DFT results

At the DFT (r2SCAN) level, monoclinic O₄Ru₃ (P2/m, No. 10) shows a volume of the conventional unit cell of 841.6 Å³, a number of formula units Z of 11 and a volume per atom of 10.93 Å³.